DFT results

| Formula | Symmetry | System | Theory | Remark | Result |
|---|---|---|---|---|---|
| Rb₃Ca₂PbBr₉ | P3̄m1 | - | r²SCAN+rVV10 | - | electron DOS effective mass 0.98 m₀; conduction-band effective DOS at 300 K 2.4e+19 cm⁻³; ΔE to next CB 0.09 eV; effective hole mass 5.3 m₀; density of states effective mass of holes 8.1 m₀; valence band effective density of states N_v at 300 K 5.8e+20 cm⁻³ |
| HfO₂(101̄) [P2₁/c]/BiTaO₄(110) [Pnna] stack | - | - | r²SCAN+rVV10 | - | ideal work of separation 1.86 J/m^2; minimum atom–atom distance between film and substrate 2.04 Å; interfacial dipole energy -0.520 eV |
| ordered Sr₀.₅Ca₀.₅Ga₂O₄ | Imm2 | - | DFT (r2SCAN) | - | average phonon frequency of the Sr atoms 99 1/cm; average phonon frequency of the Ca atoms 216 1/cm; average phonon frequency of the Ga atoms 255 1/cm; average phonon frequency of the O atoms 446 1/cm |
| Sc₂InN₃ | P3̄m1 | at p = 8 GPa | DFT (PBEsol) | - | lowest zone-centre optic mode frequency (negative when imaginary) 132.2 1/cm; lattice thermal conductivity at 300 K, averaged over x, y and z 17.78 W/m-K; lattice thermal conductivity perpendicular to the c axis at 300 K 19.98 W/m-K; lattice contribution to the c-axis thermal conductivity at 300 K 13.38 W/m-K; isotopically pure lattice thermal conductivity κ_pure at 300 K, averaged over x, y and z 17.80 W/m-K |
| a-Ge₃₉Si₁₀Te₃₁Se₂₀ | - | - | r²SCAN+rVV10 | a learned potential made the glass | volumetric mass density 4.854 g/cm³; elastic modulus 26.947 GPa; average coordination number 2.973; bond length (mean) 2.563 Å; formation energy per atom -0.030 eV atom⁻¹ |
| PdAu₂Te₆ | P3̄1m | - | r²SCAN+rVV10 | - | Re(ε) at 633 nm -27; imaginary permittivity ε″ at 633 nm 14 |
| ZnPdPt2O6 | Cmmm | - | DFT (r2SCAN) | - | minimum Pd–O interatomic distance 1.97 Å; minimum Pt–O interatomic distance 2.01 Å; minimum Zn–O interatomic distance 2.17 Å |
| SnTe(110) [Fm3̄m]/RuSb₂(110) [Pnnm] stack | - | - | r²SCAN+rVV10 | - | ideal work of separation 1.17 J/m^2; minimum atom–atom distance between film and substrate 2.65 Å; interfacial dipole energy 0.05 eV |